First-principles data

MACE-MPA-0 (machine-learned potential) run on GaSb (Cmc21, orthorhombic) finished: highest zone-center phonon frequency of the computed cell = 202.7 cm⁻¹
r2SCAN shifted to the HSE06 gap run on CsCuCdO2 (P2/c) finished: refractive index at 589 nm nearly normal to the bc plane = 2.01, n (E ∥ b, λ = 589 nm) = 2.07, 589 nm refractive index for polarization 6° off the c-axis = 2.19
HSE06 with spin–orbit coupling run on chalcopyrite AgInS2 (I-42d) finished: intrinsic thermopower at 900 K = -591 uV/K
r²SCAN run on LaAgGa (Imm2, orthorhombic) finished: perceptual lightness L* = 80, CIELAB a* (+ red, − green) = -1, CIELAB yellow-blue coordinate b* = 3, C* = 3
PBEsol run on ScMnCo4 (F-43m, cubic) finished: theoretical Eg = 0.00 eV
r²SCAN run on NiRuGe2 (Pmc21, orthorhombic) finished: formation energy = -0.27 eV/atom
HSE06+D3(BJ) run on GaSnTe (R-3m, rhombohedral), 2D sheet, N = 2 layers finished: work function Φ = 4.52 eV
r²SCAN run on Mg4PdPt (C2/m, monoclinic) finished: unscreened Drude plasma energy = 6.67 eV, lowest unscreened intraband plasma energy over electric-field directions = 6.39 eV, lowest plasmon excitation energy = 11.04 eV, −Re(ε)/Im(ε) at a wavelength of 633 nm = 0.91, opaque-surface solar absorptance α_sol = 27 %, T_vis of a 10 nm film = 35 %
PBEsol run on Cr2GaN (P63/mmc) finished: atomic volume = 10.9 A^3/atom
r²SCAN run on CaLa4Mg5 (P4/mmm, tetragonal) finished: ωp = 2.70 eV, rms electron group velocity at EF = 3.38 ×10⁵ m/s, interconnect figure of merit ρλ = 25.8 ×10⁻¹⁶ Ω m², lowest plasma frequency ωp = 2.49 eV, Drude plasma energy (maximum over directions) = 2.79 eV, resistivity–mean free path product along the best axis = 23.1 ×10⁻¹⁶ Ω m²
r2SCAN+rVV10 run on Cmcm HfSi2(010)/P42/nmc HfO2(001) interface (remark: this method failed a lab check: work of separation) finished: work of separation = 2.50 J m⁻²
HSE06 run on HfO2 (Pca21), Ta on Hf's site next to Zr on Hf's site (remark: some electrons of Ta_Hf–Zr_Hf(-4) may be the host's own) finished: net spin magnetic moment ms at defect charge -4 = 1 Bohr magnetons
r²SCAN run on ordered Hf0.5Zr0.5O2 (Pc, monoclinic), complex of fluorine incorporated on the oxygen sublattice and strontium incorporated on the hafnium sublattice, ordered alloy structure (remark: the host may rearrange around F_O–Sr_Hf(+2); the host may rearrange around F_O–Sr_Hf(+1)) finished: (2+/+) double donor level above the valence band = -0.02 eV
HSE06 run on (110) Mg3RhCu2 surface (P4/mmm, tetragonal), 11.1-Å-thick slab (remark: doubtful) finished: density of states N(E) averaged over approximately EF ± 0.2 eV = 0.360 states/eV per atom
r2SCAN with spin–orbit coupling run on ScGaO3 (R-3, rhombohedral), holes in the valence band finished: maximum PF/τ at room temperature = 50 ×10¹⁰ W/(m K² s), maximum PF/τ at 600 K = 63 ×10¹⁰ W/(m K² s), maximum PF/τ at 900 K = 64 ×10¹⁰ W/(m K² s)
HSE06 run on AgNO3 (R3c), C on O's site finished: (0/−) acceptor level above the valence band = 2.23 eV, (0/−) acceptor level below the conduction band = 1.35 eV
r²SCAN run on NbVGaC (P63mc, hexagonal) finished: principal EFG component Vzz at the C site = 0.16 ×10²¹ V/m², carbon electric field gradient (EFG) asymmetry parameter = 0.00
r²SCAN run on MgIrCuAl (F-43m, cubic) finished: atomic volume = 13.9 A^3/atom
r²SCAN run on YNb3Se6 (P63/mcm, hexagonal) finished: ⟨V_Bader⟩(Y) = 15.6 Å3, ⟨V_Bader⟩(Nb) = 14.8 Å3, ⟨V_Bader⟩(Se) = 28.2 Å3
r²SCAN run on Cd3P2O8 (P-1, triclinic) finished: bulk modulus = 69 GPa
r²SCAN run on Ba2PtSn3 (Pmm2, orthorhombic) finished: reflectivity (450 nm) = 45 %, reflectivity (550 nm) = 47 %, reflectivity (633 nm) = 44 %, reflectivity (650 nm) = 44 %
r²SCAN run on GdPdSb (P63mc), (10-10) surface, ending in half a plane of Gd over PdSb finished: sphere-integrated magnetic moment of the topmost gadolinium atoms = 7.08 Bohr magnetons
r²SCAN run on MnIrAl2 (P4/mmm, tetragonal) finished: magnetic moment = 0.67 μ_B/atom
r²SCAN run on Y4CTeSe2 (P2/m, monoclinic) finished: real part of the dielectric function at 633 nm = 5.9, imaginary permittivity ε″ at 633 nm = 5.0
r2SCAN+rVV10 run on C20H28N6O6 (P-1, triclinic) finished: rigidity modulus = 7.1 GPa, Young's modulus E = 18.4 GPa, Poisson's ratio ν = 0.29, crystallographic density Dx = 1.47 g/cm^3, K = 13.0 GPa, AU = 4.1
r2SCAN+rVV10 run on chalconatronite (Na2Cu(CO3)2·3H2O) finished: C46 = -1.5 GPa
r²SCAN run on Sc2Mg6Zr (P6/mmm, hexagonal) finished: real part of the dielectric function at 633 nm = -10, imaginary permittivity ε″ at 633 nm = 15
r²SCAN run on Ti6AuSb2 (P-62m, hexagonal) finished: ωp = 2.64 eV, rms electron group velocity at EF = 2.58 ×10⁵ m/s, interconnect figure of merit ρλ = 18.5 ×10⁻¹⁶ Ω m², lowest plasma frequency ωp = 1.35 eV, Drude plasma energy (maximum over directions) = 4.16 eV, resistivity–mean free path product along the best axis = 7.57 ×10⁻¹⁶ Ω m²
HSE06 run on ScBe4C2N (P21/m, monoclinic) finished: theoretical direct band gap = 1.32 eV
r²SCAN run on SrMgB12 (P4/mmm, tetragonal) finished: conduction-band effective mass = 0.29 m₀
the study of a defect (r2SCAN+rVV10, along one configuration coordinate) run on ordered Sb2Se2.25S0.75 (P-1, triclinic), phosphorus incorporated on the sulfur sublattice finished: full width at half maximum of the defect emission at room temperature = 0.34 eV, defect electron-phonon coupling strength (Huang-Rhys S) = 23.8
r²SCAN run on Ba2MgAu3Ge4 (P-4m2, tetragonal) finished: ωp = 3.92 eV, rms electron group velocity at EF = 5.97 ×10⁵ m/s, interconnect figure of merit ρλ = 20.7 ×10⁻¹⁶ Ω m², lowest plasma frequency ωp = 2.59 eV, Drude plasma energy (maximum over directions) = 4.44 eV, resistivity–mean free path product along the best axis = 16.3 ×10⁻¹⁶ Ω m²